Computed values

Crystal; Method; Remark; 2DEG sheet density [10¹²/cm²]; Average barrier height [eV]; min. buckling of a nitride atomic layer [angstrom]; 2DEG depth [angstrom]; Subband spacing [eV]
TiN on nitride planes Al·Al·Al·Al·Al·Al·Al·Al·Al on GaN at +0% strain, In in channel plane 6; LDA; planes in order from the GaN; 17.7; 1.97; 0.55; 11.5; 0.698
Hf on nitride planes Al·Al·Al·Al·Al·Al on GaN at −0.6% strain, In in channel plane 2; LDA; planes in order from the GaN; 31.3; 1.45; 0.55; 3.39; 0.931
TiC/AlN (14 ML)/GaN at −1.9% strain with In in channel layer 2; PBEsol; planes in order from the GaN; 19.3; 2.29; 0.59; 3.61; 1.02